Calculations on Gd6CoCl10 (P-1) with r²SCAN+rVV10 shifted to the HSE06 gap yield a theoretical onset above band gap of 0.31 eV, an onset of direct absorption at 10 per μm of 1.35 eV, a direct absorption at 589 nm of 13 per μm and an efficiency of an ideal solar cell 0.5 μm thick by direct absorption of 23.8 %.
Calculations on Ce4FeO10 (P2/c, No. 13) with r²SCAN+U shifted to the HSE06 gap yield a theoretical onset above band gap of 0.10 eV, an onset of direct absorption at 10 per μm of 3.24 eV, a direct absorption at 589 nm of 0.00 per μm and an efficiency of an ideal solar cell 0.5 μm thick by direct absorption of 16.8 %.
With r²SCAN shifted to the HSE06 gap, we obtain for RaVN2 (Cmce) a theoretical onset above band gap of 0.18 eV, an onset of direct absorption at 10 per μm of 1.39 eV, a direct absorption at 589 nm of 18 per μm and an efficiency of an ideal solar cell 0.5 μm thick by direct absorption of 28.0 %.
Calculations on Tl2BaSe2 (R-3m) with r²SCAN+rVV10 shifted to the HSE06 gap yield a theoretical onset above band gap of 0.48 eV, an onset of direct absorption at 10 per μm of 2.99 eV, a direct absorption at 589 nm of 0.00 per μm and an efficiency of an ideal solar cell 0.5 μm thick by direct absorption of 12.2 %.
Calculations on Li2Pb3HfS6 (C2/m) with r²SCAN shifted to the HSE06 gap + SOC yield a theoretical onset above band gap of 0.51 eV, an onset of direct absorption at 10 per μm of 2.66 eV, a direct absorption at 589 nm of 0.96 per μm and an efficiency of an ideal solar cell 0.5 μm thick by direct absorption of 16.4 %.
Calculations on LaPuZn2As2O2 (P4mm, No. 99) with r²SCAN shifted to the HSE06 gap yield a theoretical onset above band gap of 0.19 eV, an onset of direct absorption at 10 per μm of 2.55 eV, a direct absorption at 589 nm of 6.2 per μm and an efficiency of an ideal solar cell 0.5 μm thick by direct absorption of 28.2 %.
With r²SCAN shifted to the HSE06 gap, we obtain for CsNpBS4 (P21/m, No. 11) a theoretical onset above band gap of 0.00 eV, an onset of direct absorption at 10 per μm of 1.70 eV, a direct absorption at 589 nm of 7.2 per μm and an efficiency of an ideal solar cell 0.5 μm thick by direct absorption of 30.1 %.
With r²SCAN+rVV10 shifted to the HSE06 gap, we obtain for AgBIF4 (C2/m, No. 12) a theoretical onset above band gap of 0.51 eV, an onset of direct absorption at 10 per μm of 1.37 eV and an efficiency of an ideal solar cell 0.5 μm thick by direct absorption of 17.4 %.
Calculations on Ag5Hg4P8Cl5 (C2/m, No. 12) with r²SCAN shifted to the HSE06 gap yield a theoretical onset above band gap of 0.59 eV, an onset of direct absorption at 10 per μm of 3.05 eV, a direct absorption at 589 nm of 0.00 per μm and an efficiency of an ideal solar cell 0.5 μm thick by direct absorption of 9.7 %.
With r²SCAN+rVV10 shifted to the HSE06 gap, we obtain for Na3Bi2NpSe6 (C2/m, No. 12) a theoretical onset above band gap of 0.41 eV, an onset of direct absorption at 10 per μm of 3.63 eV, a direct absorption at 589 nm of 0.00 per μm and an efficiency of an ideal solar cell 0.5 μm thick by direct absorption of 10.0 %.
With r²SCAN shifted to the HSE06 gap + SOC, we obtain for BaSr2Po3 (P-3m1) a theoretical onset above band gap of 0.46 eV, an onset of direct absorption at 10 per μm of 2.19 eV, a direct absorption at 589 nm of 8.4 per μm and an efficiency of an ideal solar cell 0.5 μm thick by direct absorption of 19.1 %.
Calculations on LiBiNpS4 (Imma, No. 74) with r²SCAN+rVV10 shifted to the HSE06 gap yield a theoretical onset above band gap of 0.48 eV, an onset of direct absorption at 10 per μm of 3.65 eV, a direct absorption at 589 nm of 0.21 per μm and an efficiency of an ideal solar cell 0.5 μm thick by direct absorption of 14.1 %.
Calculations on CsOsO4 (I41/a) with r²SCAN shifted to the HSE06 gap yield a theoretical onset above band gap of 0.14 eV, an onset of direct absorption at 10 per μm of 2.00 eV, a direct absorption at 589 nm of 0.023 per μm and an efficiency of an ideal solar cell 0.5 μm thick by direct absorption of 6.9 %.
Calculations on PbPaUS6 (P-31c) with r²SCAN+rVV10 shifted to the HSE06 gap yield a theoretical onset above band gap of 0.15 eV, an onset of direct absorption at 10 per μm of 2.22 eV, a direct absorption at 589 nm of 4.3 per μm and an efficiency of an ideal solar cell 0.5 μm thick by direct absorption of 27.1 %.
Calculations on Cs4HgAs2 (R-3m, No. 166) with r²SCAN+rVV10 shifted to the HSE06 gap yield a theoretical onset above band gap of 0.72 eV, an onset of direct absorption at 10 per μm of 2.36 eV, a direct absorption at 589 nm of 2.2 per μm and an efficiency of an ideal solar cell 0.5 μm thick by direct absorption of 13.4 %.
With r²SCAN+rVV10 shifted to the HSE06 gap, we obtain for Ag2AlSbSe4 (P1) a theoretical onset above band gap of 0.37 eV, an onset of direct absorption at 10 per μm of 2.36 eV, a direct absorption at 589 nm of 3.1 per μm and an efficiency of an ideal solar cell 0.5 μm thick by direct absorption of 19.9 %.
With r²SCAN+rVV10 shifted to the HSE06 gap, we obtain for VTe4 (P4/mcc, No. 124) a theoretical onset above band gap of 0.40 eV, an onset of direct absorption at 10 per μm of 0.65 eV, a direct absorption at 589 nm of 59 per μm and an efficiency of an ideal solar cell 0.5 μm thick by direct absorption of 2.3 %.
Calculations on FeAsSe (P21/c, No. 14) with r²SCAN shifted to the HSE06 gap yield a theoretical onset above band gap of 0.18 eV, an onset of direct absorption at 10 per μm of 1.50 eV, a direct absorption at 589 nm of 23 per μm and an efficiency of an ideal solar cell 0.5 μm thick by direct absorption of 27.5 %.
With r²SCAN shifted to the HSE06 gap + SOC, we obtain for BaBeTh2N4 (Cmcm) a theoretical onset above band gap of 0.84 eV, an onset of direct absorption at 10 per μm of 3.37 eV, a direct absorption at 589 nm of 0.21 per μm and an efficiency of an ideal solar cell 0.5 μm thick by direct absorption of 10.3 %.
With r²SCAN+rVV10 shifted to the HSE06 gap, we obtain for Rb5Nb2S4Br9 (Immm, No. 71) a theoretical onset above band gap of 0.55 eV, an onset of direct absorption at 10 per μm of 3.84 eV, a direct absorption at 589 nm of 0.00 per μm and an efficiency of an ideal solar cell 0.5 μm thick by direct absorption of 2.5 %.
With r²SCAN+rVV10 shifted to the HSE06 gap, we obtain for NaBiSeS (R3m, No. 160) a theoretical onset above band gap of 0.43 eV, an onset of direct absorption at 10 per μm of 2.64 eV, a direct absorption at 589 nm of 0.27 per μm and an efficiency of an ideal solar cell 0.5 μm thick by direct absorption of 14.2 %.
Calculations on TiI2Cl (Cmcm) with r²SCAN+U+rVV10 shifted to the HSE06 gap yield a theoretical onset above band gap of 0.17 eV, an onset of direct absorption at 10 per μm of 2.93 eV, a direct absorption at 589 nm of 0.00 per μm and an efficiency of an ideal solar cell 0.5 μm thick by direct absorption of 13.3 %.
With r²SCAN+U shifted to the HSE06 gap, we obtain for NiMn3Sn2(PO4)6 (P1, No. 1) a theoretical onset above band gap of 0.04 eV, an onset of direct absorption at 10 per μm of 1.78 eV and an efficiency of an ideal solar cell 0.5 μm thick by direct absorption of 22.5 %.
Calculations on RbPbTiCl6 (P1, No. 1) with r²SCAN+U+rVV10 shifted to the HSE06 gap yield a theoretical onset above band gap of 0.18 eV, an onset of direct absorption at 10 per μm of 4.58 eV, a direct absorption at 589 nm of 0.00 per μm and an efficiency of an ideal solar cell 0.5 μm thick by direct absorption of 2.7 %.